## Mo(110) on VN(001) (rock salt structure)
r²SCAN+rVV10 results
work of separation: 3.04 J/m²
work of adhesion (at most twice the metal's surface energy): 3.04 J/m²
contact angle: 96 degrees
spacing: 1.96 Å